First-principles data

Task: estimate the r²SCAN result for MgMnAl4Te8 [P-4].
Answer: unit cell volume (14 atoms) 455.7 Å³

Q: What does r2SCAN+D3(BJ) give for MoN [P63/mmc]?
A: The unit-cell volume is 79.45 Å³ and the number of formula units Z is 4.

Q: What does r2SCAN+SOC give for M-fergusonite LuNbO4?
A: The cell volume V (24 atoms) is 284.3 Å³ and the volume per atom is 11.85 Å³.

Q: What does r²SCAN give for ordered GeTe0.25Se0.75 [P3m1]?
A: The unit cell volume (8 atoms) is 210.0 Å³.

Q: What does rVV10 give for B2NAs [P-4m2]?
A: The unit-cell volume is 39.64 Å³ and the number of formula units Z is 1.

Q: What does PBEsol give for CsRbAg6S4 [C2/m]?
A: The volume of the unit cell is 698.9 Å³ and the number of formula units Z is 2.

Task: estimate the r²SCAN result for MoPd4 [I4/m].
Answer: volume of the conventional unit cell (Z = 2) 148.1 Å³

Task: estimate the r²SCAN result for CuSi5P2 [P-4m2].
Answer: unit cell volume 151.4 Å³, number of atoms in the cell 8 and volume per atom 18.92 Å³

Task: estimate the LDA result for Zr2TiVN4 [P3m1].
Answer: cell volume V 81.08 Å³ and number of formula units Z 1

Q: What does r²SCAN give for γ-LiIO3?
A: The cell volume is 285.0 Å³ and the number of formula units Z is 4.

Task: estimate the PBEsol result for ordered Ga0.625Al0.375P [R3m].
Answer: volume of the conventional unit cell (hexagonal axes) 971.6 Å³, number of atoms in the cell 48 and volume per atom 20.24 Å³

Q: What does HSEsol give for HgCd3Te4 [I-42m]?
A: The unit cell volume is 543.0 Å³ and the number of formula units Z is 2.